Computed values

Crystal & Theory & Remark & Work function Φ of the detached electrode [eV] & Unrelaxed interfacial separation energy per unit area [J m⁻²] \\
\hline
crystalline W3NbC4 on amorphous Al2O3 & r2SCAN & a learned potential made the glass & 4.008 & 1.235 \\